First-principles data

HSE06 predicts that the point defect Va_Mg (q = 0) in MgScPd₆ (No. 123) (32-atom simulation cell) has a density of electronic states g(E) within roughly 0.4 eV on either side of the Fermi level of 0.592 states/eV per atom.
PBEsol predicts that the point defect Va_Nb (q = 0) in Nb₂In (No. 139) (27-atom simulation cell) has a density of electronic states g(E) within roughly 0.4 eV on either side of the Fermi level of 0.926 states/eV per atom.
PBEsol predicts that PdNiGe (No. 157) has a density of electronic states g(E) within roughly 0.4 eV on either side of the Fermi level of 0.312 states/eV per atom.
optB88-vdW predicts that NiCu₄ (No. 84) (pressurized to 8 GPa) has a density of electronic states g(E) within roughly 0.4 eV on either side of the Fermi level of 0.469 states/eV per atom.
LDA (VWN) gives MoWNi6 (P4/mmm) (1 + 1 superlattice) a density of electronic states g(E) within roughly 0.4 eV on either side of the Fermi level of 1.518 states/eV per atom.
r2SCAN+D3(BJ) predicts that Ta₂Se₈ICl (No. 1) has a density of electronic states g(E) within roughly 0.4 eV on either side of the Fermi level of 0.375 states/eV per atom.
r2SCAN predicts that the point defect W_Mo in MoCuAl₄ (No. 123) (1 out of 4) has a density of electronic states g(E) within roughly 0.4 eV on either side of the Fermi level of 0.469 states/eV per atom.
PBEsol predicts that the point defect Va_Cu (q = 0) (site 1 of 2) in Ag₃Cu₄ (No. 146) (28-atom simulation cell) has a density of electronic states g(E) within roughly 0.4 eV on either side of the Fermi level of 0.291 states/eV per atom.
optB88-vdW gives Hf₃Co₂Zn₃ (No. 157) a density of electronic states g(E) within roughly 0.4 eV on either side of the Fermi level of 0.665 states/eV per atom.
r2SCAN+SOC predicts that Nb₃Au₂ (No. 139) has a density of electronic states g(E) within roughly 0.4 eV on either side of the Fermi level of 0.631 states/eV per atom.
LDA gives CaLaPb₆ (No. 225) a density of electronic states g(E) within roughly 0.4 eV on either side of the Fermi level of 0.492 states/eV per atom and a highest phonon frequency at q = 0 for the cell used in the calculation of 154.2 1/cm.
PBEsol predicts that W₂MoSi₅C₈ (No. 160) has a density of electronic states g(E) within roughly 0.4 eV on either side of the Fermi level of 0.338 states/eV per atom.
LDA gives ZnPbSe₂ (No. 123) a density of electronic states g(E) within roughly 0.4 eV on either side of the Fermi level of 0.234 states/eV per atom, a polycrystalline shear modulus in the Voigt-Reuss-Hill approximation of 27.80 GPa, a modulus of elasticity (Hill average) of 73.19 GPa, an isotropic Poisson ratio (VRH) of 0.316, a polycrystalline longitudinal sound velocity of 3.675 km/s and a v_t (polycrystal) of 1.905 km/s.
MS2 predicts that AlB2-type tantalum diboride has a density of electronic states g(E) within roughly 0.4 eV on either side of the Fermi level of 0.320 states/eV per atom.
HSE06 gives Ta6C5 (C2/m) (+1% biaxial strain in the (001) plane) a density of electronic states g(E) within roughly 0.4 eV on either side of the Fermi level of 0.267 states/eV per atom, a strain energy per atom of 4.112 meV per atom and a direction-averaged in-plane stress σ_ip (positive for tension) of 5.439 GPa.
PBEsol gives the point defect Va_As (q = 0) (8-fold site) in Sc₃As₂ (No. 62) (40-atom simulation cell) a density of electronic states g(E) within roughly 0.4 eV on either side of the Fermi level of 0.868 states/eV per atom.